Computed values

formula & space group & case & theory & remark & result \\
\hline
rhombohedral palladium selenide (Pd$_{2}$Se$_{3}$) & R-3m, #166 & at a pressure of 3 GPa & PBEsol+DMFT & - & γ$_{el}$ 6.260 mJ/(mol K²) \\
ZrRhIn5 & P4/mmm & - & DFT-r2SCAN & - & E_above_hull 5 meV atom⁻¹; cohesive energy E$_{c}$ 3.70 eV/atom; density of states at the Fermi level 0.36 per eV per atom; Sommerfeld parameter γ from the bare DOS at E$_{F}$ 5.95 mJ/(mol K²); density ρ 8.42 g/cm^3 \\
Sr2GdIrO6 & C2/m & - & DFT-r2SCAN & - & E_above_hull 5 meV atom⁻¹; cohesive energy E$_{c}$ 5.73 eV/atom; density of states at the Fermi level 0.30 per eV per atom; Sommerfeld parameter γ from the bare DOS at E$_{F}$ 7.1 mJ/(mol K²); density ρ 7.36 g/cm^3; formation energy per atom including spin-orbit coupling -2.571 eV/atom \\
a-Sb$_{2}$TeSe & - & - & r²SCAN+rVV10 & a learned potential made the glass & vibrational entropy S$_{vib}$ at 300 K 5.80 k_B per atom; zero point energy E$_{ZP}$ 18.8 meV atom⁻¹ \\
monoclinic ordered VS$_{0.25}$Se$_{1.5}$Te$_{0.25}$ & Cm, #8 & using the Mo$_{4}$SSe$_{6}$Te cell parameters & PBEsol+DMFT & - & γ$_{el}$ 15.624 mJ/(mol K²) \\
Cr4Co2CAs & P-3m1 & on the lattice of Cr4Zn2CAs & PBEsol+DMFT & - & γ$_{el}$ 52.688 mJ/(mol K²) \\
TlErS2 & R-3m & - & r²SCAN+rVV10 & - & vibrational entropy S$_{vib}$ at T = 50 K 31.6 J/(mol K); vibrational entropy S$_{vib}$ at T = 100 K 68.4 J/(mol K); vibrational entropy S$_{vib}$ at T = 200 K 123.6 J/(mol K); vibrational entropy S$_{vib}$ at T = 298 K 160.0 J/(mol K); vibrational entropy S$_{vib}$ at T = 600 K 227.6 J/(mol K); vibrational entropy S$_{vib}$ at T = 1000 K 278.4 J/(mol K) \\
orthorhombic intermetallic Fe$_{6}$In$_{2}$SnPb$_{3}$ & Imm2, #44 & at a pressure of 3 GPa & PBEsol+DMFT & not the ground state & γ$_{el}$ 429.6 mJ/(mol K²) \\
orthorhombic intermetallic Sc$_{11}$Ag$_{4}$In$_{9}$ & Cmmm, #65 & - & DFT-r2SCAN & - & E_above_hull 23 meV atom⁻¹; cohesive energy E$_{c}$ 3.69 eV/atom; density of states at the Fermi level 0.58 per eV per atom; Sommerfeld parameter γ from the bare DOS at E$_{F}$ 32.9 mJ/(mol K²); density ρ 6.28 g/cm^3 \\
rhombohedral sodium manganese chloride (NaMnCl$_{3}$) & R-3, #148 & - & r²SCAN+U & - & heat capacity at constant volume (50 K) 39.5 J/(mol K); heat capacity at constant volume (100 K) 83.5 J/(mol K); heat capacity at constant volume (200 K) 111.5 J/(mol K); heat capacity at constant volume (298 K) 118.5 J/(mol K); heat capacity at constant volume (600 K) 123.0 J/(mol K); heat capacity at constant volume (1000 K) 124.0 J/(mol K) \\
CaFeSb2 & P4/nmm & at 3 GPa & PBEsol+DMFT & - & γ$_{el}$ 10.512 mJ/(mol K²) \\
cubic intermetallic VWNbRu & F-43m, #216 & - & PET-OMAD-S (machine-learned potential) & - & lowest zone-centre optic mode frequency (negative when imaginary) 166.4 cm⁻¹; directionally averaged linear coefficient of thermal expansion (CTE) at 300 K 6.514 ×10⁻⁶ K⁻¹; thermodynamic Grüneisen parameter γ$_{th}$ at 300 K 1.778; isobaric heat capacity at 300 K 94.04 J/(mol K); entropy (298.15 K) 120.28 J/(mol K) \\
cubic intermetallic MgPtCuGa & F-43m, #216 & - & DFT-r2SCAN & - & E_above_hull 90 meV atom⁻¹; cohesive energy E$_{c}$ 4.03 eV/atom; density of states at the Fermi level 0.28 per eV per atom; Sommerfeld parameter γ from the bare DOS at E$_{F}$ 2.68 mJ/(mol K²); density ρ 10.12 g/cm^3; formation energy per atom including spin-orbit coupling -0.479 eV/atom \\
rhombohedral intermetallic La$_{6}$CoRh$_{2}$Pd & R3, #146 & - & DFT-r2SCAN & - & E_above_hull 83 meV atom⁻¹; cohesive energy E$_{c}$ 4.80 eV/atom; density of states at the Fermi level 0.76 per eV per atom; Sommerfeld parameter γ from the bare DOS at E$_{F}$ 17.8 mJ/(mol K²); density ρ 6.85 g/cm^3 \\
orthorhombic La$_{5}$Sb$_{4}$Te & Immm, #71 & - & r²SCAN+rVV10, harmonic, at constant volume & - & harmonic vibrational heat capacity at 298 K calculated with r2SCAN 244 J/(mol K) \\
monoclinic intermetallic Mg$_{2}$AgAu$_{2}$ & C2/m, #12 & - & DFT-r2SCAN & - & E_above_hull 100 meV atom⁻¹; cohesive energy E$_{c}$ 3.02 eV/atom; density of states at the Fermi level 0.26 per eV per atom; Sommerfeld parameter γ from the bare DOS at E$_{F}$ 3.05 mJ/(mol K²); density ρ 10.44 g/cm^3; formation energy per atom including spin-orbit coupling -0.397 eV/atom \\